{"compound": "wurtz-stannite AgCd₂GaS₄", "method": "r2SCAN+D4", "unit cell volume [Å³]": 370.7, "number of formula units Z": 2}
{"compound": "Hf₂RuPdP₂", "space_group": "I4̄2d, no. 122", "method": "GGA-PBEsol", "conventional cell volume (24 atoms) [Å³]": 414.5}
{"compound": "CrSi2-type TaGe₂", "method": "MS1", "cell volume V (Z = 3) [Å³]": 141.7}
{"compound": "GdIrIn", "space_group": "P-62m", "method": "r²SCAN", "unit-cell volume [Å³]": 194.1, "number of formula units Z": 3, "volume per atom [Å³]": 21.57}
{"compound": "BaMgTe₂", "space_group": "Cmcm, no. 63", "method": "SevenNet-l3i5 (machine-learned potential)", "unit-cell volume (Z = 4) [Å³]": 607.1}
{"compound": "LaCuZr2O6", "space_group": "P4/mmm", "method": "CHGNet 0.3.0 (machine-learned potential)", "volume of the unit cell (Z = 1) [Å³]": 142.3}
{"compound": "Fe₂Ni", "space_group": "I4/mmm, no. 139", "method": "GGA-PBEsol", "cell volume V (Z = 2) [Å³]": 65.10}
{"compound": "Zr₅Ru₃", "space_group": "P4/mmm, no. 123", "method": "GGA-PBEsol", "unit-cell volume (8 atoms) [Å³]": 144.4}